{"formula": "Ba2ZrTiO6", "sg": "P4/mmm", "xc": "PBEsol", "cell volume V [Å³]": 136.6, "number of formula units Z": 1}